Task: estimate the DFT (PBEsol) result for SrAlO₄B in Ccc2.
Answer: magnetic moment 0.00 μB/formula unit

Q: What does r2SCAN meta-GGA give for ZnGeSiO₅ in C2/c?
A: The total magnetic moment per formula unit is 0.00 μB.

Task: estimate the r2SCAN meta-GGA result for Ga₂Zn₃CdAg₂S₈ in P1.
Answer: magnetic moment per formula unit 0.00 μB

Task: estimate the r2SCAN meta-GGA result for MnLaCaSbO₆ in Pc.
Answer: net magnetic moment 0.00 μB/formula unit